Computed values

* WMoSe2Te2 (P3m1): optB88-vdW unit cell volume 145.6 Å³, number of formula units Z 1
* K2H(NH2) (Pnna, No. 52): HSE unit cell volume (24 atoms) 407.0 Å³